Calculated properties

r2SCAN shifted to the HSE06 gap run on cubic B13Cs3H16 (P23, cubic) finished: long-wavelength refractive index = 1.61, electronic dielectric constant = 2.60, n(589 nm) = 1.64, ν_d = 41, direct absorption onset at α = 1 μm⁻¹ = 6.76 eV, calculated absorption threshold measured from the band-gap energy = 0.60 eV
r2SCAN shifted to the HSE06 gap run on triclinic K4MgO12W3 (P-1, triclinic) finished: long-wavelength refractive index = 1.72, electronic dielectric constant = 2.95, n(589 nm) = 1.74, Δn(λ → ∞) = 0.011, birefringence at 589 nm = 0.012, ν_d = 41
r2SCAN+rVV10 shifted to the HSE06 gap run on monoclinic EuI4Pb (C2/m, monoclinic) finished: long-wavelength refractive index = 2.07, electronic dielectric constant = 4.30, n(589 nm) = 2.15, Δn(λ → ∞) = 0.056, birefringence at 589 nm = 0.076, direct absorption onset at α = 1 μm⁻¹ = 3.15 eV
r2SCAN+rVV10 shifted to the HSE06 gap run on rhombohedral BCa3I3N2 (R32, rhombohedral) finished: long-wavelength refractive index = 1.94, electronic dielectric constant = 3.78, n(589 nm) = 2.00, Δn(λ → ∞) = 0.075, birefringence at 589 nm = 0.084, ν_d = 25
r2SCAN+U shifted to the HSE06 gap run on tetragonal CaMn2O4 (I4_1/a, tetragonal) finished: long-wavelength refractive index = 2.04, electronic dielectric constant = 4.14, n(589 nm) = 2.10, Δn(λ → ∞) = 0.138, birefringence at 589 nm = 0.153, ν_d = 23 [lab value: CaMn2O4 (marokite, Pbcm): refractive index 2.1 (single crystal, at 589 nm, least principal value, approximate value)]
r2SCAN+rVV10 shifted to the HSE06 gap run on hexagonal NaNbTe2 (P6_3/mmc, hexagonal) finished: long-wavelength refractive index = 3.65, electronic dielectric constant = 13.3, n(589 nm) = 3.29, Δn(λ → ∞) = 0.852, birefringence at 589 nm = 0.401, direct absorption onset at α = 1 μm⁻¹ = 1.17 eV
r2SCAN shifted to the HSE06 gap run on monoclinic IrO6Sr3Zn (C2/c, monoclinic) finished: long-wavelength refractive index = 2.33, electronic dielectric constant = 5.41, Δn(λ → ∞) = 0.448, birefringence at 589 nm = 0.282, direct absorption onset at α = 1 μm⁻¹ = 1.55 eV, calculated absorption threshold measured from the band-gap energy = 0.13 eV
r2SCAN shifted to the HSE06 gap run on monoclinic AsCuO4Tl2 (P2_1/c, monoclinic) finished: long-wavelength refractive index = 2.17, electronic dielectric constant = 4.71, n(589 nm) = 2.29, Δn(λ → ∞) = 0.031, birefringence at 589 nm = 0.068, direct absorption onset at α = 1 μm⁻¹ = 2.63 eV
r2SCAN shifted to the HSE06 gap run on cubic F12Li3Mg4Tl (Im-3, cubic) finished: long-wavelength refractive index = 1.52, electronic dielectric constant = 2.30, n(589 nm) = 1.53, ν_d = 55, direct absorption onset at α = 1 μm⁻¹ = 6.95 eV, calculated absorption threshold measured from the band-gap energy = 0.10 eV
r2SCAN+rVV10 shifted to the HSE06 gap run on triclinic AlCa3P3 (P-1, triclinic) finished: long-wavelength refractive index = 2.66, electronic dielectric constant = 7.05, n(589 nm) = 2.99, Δn(λ → ∞) = 0.104, birefringence at 589 nm = 0.207, direct absorption onset at α = 1 μm⁻¹ = 2.56 eV
r2SCAN+rVV10 shifted to the HSE06 gap run on C4H2KN5O6 (P21/c) finished: long-wavelength refractive index = 1.89, electronic dielectric constant = 3.59, n(589 nm) = 2.03, Δn(λ → ∞) = 0.308, birefringence at 589 nm = 0.365, ν_d = 5.9
r2SCAN shifted to the HSE06 gap run on orthorhombic AuGe4K3 (Pmmn, orthorhombic) finished: long-wavelength refractive index = 3.13, electronic dielectric constant = 9.77, n(589 nm) = 3.49, Δn(λ → ∞) = 1.093, birefringence at 589 nm = 0.734, direct absorption onset at α = 1 μm⁻¹ = 1.52 eV
r2SCAN+rVV10 shifted to the HSE06 gap run on orthorhombic Bi2CaCdSr (Cmc2_1, orthorhombic) finished: long-wavelength refractive index = 3.67, electronic dielectric constant = 13.5, n(589 nm) = 4.61, Δn(λ → ∞) = 0.544, birefringence at 589 nm = 0.083, direct absorption onset at α = 1 μm⁻¹ = 0.66 eV
r2SCAN+U shifted to the HSE06 gap run on triclinic Cl6LiNa2Ni (P1, triclinic) finished: long-wavelength refractive index = 2.24, electronic dielectric constant = 5.02, n(589 nm) = 1.47, Δn(λ → ∞) = 0.731, birefringence at 589 nm = 1.255, direct absorption onset at α = 1 μm⁻¹ = 1.31 eV
r2SCAN+U shifted to the HSE06 gap run on monoclinic Cl6I2Na3U (C2/m, monoclinic) finished: long-wavelength refractive index = 1.92, electronic dielectric constant = 3.69, n(589 nm) = 1.93, Δn(λ → ∞) = 0.152, birefringence at 589 nm = 1.093, direct absorption onset at α = 1 μm⁻¹ = 1.75 eV
r2SCAN+rVV10 shifted to the HSE06 gap run on RbLaTiSe4 (P21/m) finished: long-wavelength refractive index = 2.42, electronic dielectric constant = 5.83, n(589 nm) = 2.65, Δn(λ → ∞) = 0.147, birefringence at 589 nm = 0.210, direct absorption onset at α = 1 μm⁻¹ = 2.73 eV
r2SCAN+rVV10 shifted to the HSE06 gap run on triclinic F7PSn (P1, triclinic) finished: long-wavelength refractive index = 1.60, electronic dielectric constant = 2.55, n(589 nm) = 1.62, Δn(λ → ∞) = 0.007, birefringence at 589 nm = 0.009, ν_d = 44
r2SCAN shifted to the HSE06 gap run on orthorhombic SrCuCmS3 (Cmcm, orthorhombic) finished: long-wavelength refractive index = 2.48, electronic dielectric constant = 6.13, n(589 nm) = 2.64, Δn(λ → ∞) = 0.105, birefringence at 589 nm = 0.129, direct absorption onset at α = 1 μm⁻¹ = 2.89 eV
r2SCAN+rVV10 shifted to the HSE06 gap run on ZnPt(NH3)4(C2O4)2·4H2O (Immm) finished: long-wavelength refractive index = 1.59, electronic dielectric constant = 2.54, n(589 nm) = 1.61, Δn(λ → ∞) = 0.165, birefringence at 589 nm = 0.176, ν_d = 51
r2SCAN+U shifted to the HSE06 gap run on trigonal F9Mn2SnTl3 (P-3m1, trigonal) finished: long-wavelength refractive index = 1.85, electronic dielectric constant = 3.41, n(589 nm) = 1.90, Δn(λ → ∞) = 0.013, birefringence at 589 nm = 0.023, ν_d = 19
r2SCAN+U shifted to the HSE06 gap run on monoclinic Co4O8Zn (C2/m, monoclinic) finished: long-wavelength refractive index = 2.56, electronic dielectric constant = 6.57, n(589 nm) = 2.83, Δn(λ → ∞) = 0.428, birefringence at 589 nm = 0.583, direct absorption onset at α = 1 μm⁻¹ = 2.44 eV
r2SCAN+rVV10 shifted to the HSE06 gap run on monoclinic ClH4NO (P2_1/c, monoclinic) finished: long-wavelength refractive index = 1.65, electronic dielectric constant = 2.72, n(589 nm) = 1.67, Δn(λ → ∞) = 0.048, birefringence at 589 nm = 0.049, ν_d = 56
r2SCAN+rVV10 shifted to the HSE06 gap run on trigonal CeCl6LiRb (P-31c, trigonal) finished: long-wavelength refractive index = 1.72, electronic dielectric constant = 2.97, n(589 nm) = 1.79, Δn(λ → ∞) = 0.026, birefringence at 589 nm = 0.035, ν_d = 13
r2SCAN+U+rVV10 shifted to the HSE06 gap run on V(BF4)2 (C2/m) finished: long-wavelength refractive index = 1.40, electronic dielectric constant = 1.95, n(589 nm) = 1.40, Δn(λ → ∞) = 0.029, birefringence at 589 nm = 0.029, ν_d = 120
r2SCAN+U shifted to the HSE06 gap run on Co2CrTi3(PO4)6 (R3) finished: long-wavelength refractive index = 1.89, electronic dielectric constant = 3.56, n(589 nm) = 1.78, Δn(λ → ∞) = 0.204, birefringence at 589 nm = 0.186, direct absorption onset at α = 1 μm⁻¹ = 1.46 eV
r2SCAN+rVV10 shifted to the HSE06 gap run on ScInSnCl6 (P312) finished: long-wavelength refractive index = 1.99, electronic dielectric constant = 3.94, n(589 nm) = 2.07, Δn(λ → ∞) = 0.073, birefringence at 589 nm = 0.090, ν_d = 15
r2SCAN+rVV10 shifted to the HSE06 gap run on triclinic Br6CsCuY (P1, triclinic) finished: long-wavelength refractive index = 1.93, electronic dielectric constant = 3.72, n(589 nm) = 2.33, Δn(λ → ∞) = 0.160, birefringence at 589 nm = 0.419, direct absorption onset at α = 1 μm⁻¹ = 2.09 eV
r2SCAN shifted to the HSE06 gap run on orthorhombic EuH2K3O10Si3 (Pnma, orthorhombic) finished: long-wavelength refractive index = 1.53, electronic dielectric constant = 2.35, n(589 nm) = 1.54, Δn(λ → ∞) = 0.032, birefringence at 589 nm = 0.036, ν_d = 68
r2SCAN+rVV10 shifted to the HSE06 gap run on orthorhombic GeSe4Sr2 (Ama2, orthorhombic) finished: long-wavelength refractive index = 2.37, electronic dielectric constant = 5.62, n(589 nm) = 2.52, Δn(λ → ∞) = 0.067, birefringence at 589 nm = 0.079, direct absorption onset at α = 1 μm⁻¹ = 3.37 eV
r2SCAN+rVV10 shifted to the HSE06 gap run on monoclinic Se6Sn2Tl3U (C2/m, monoclinic) finished: long-wavelength refractive index = 3.31, electronic dielectric constant = 11.0, n(589 nm) = 3.81, Δn(λ → ∞) = 0.160, birefringence at 589 nm = 0.284, direct absorption onset at α = 1 μm⁻¹ = 1.51 eV
r2SCAN shifted to the HSE06 gap run on triclinic Ba2F5O2V (P-1, triclinic) finished: long-wavelength refractive index = 1.69, electronic dielectric constant = 2.86, n(589 nm) = 1.72, Δn(λ → ∞) = 0.178, birefringence at 589 nm = 0.198, ν_d = 39
r2SCAN+rVV10 shifted to the HSE06 gap run on trigonal BrCl3H2U2 (P3m1, trigonal) finished: long-wavelength refractive index = 2.10, electronic dielectric constant = 4.42, n(589 nm) = 2.26, Δn(λ → ∞) = 0.206, birefringence at 589 nm = 0.324, direct absorption onset at α = 1 μm⁻¹ = 2.38 eV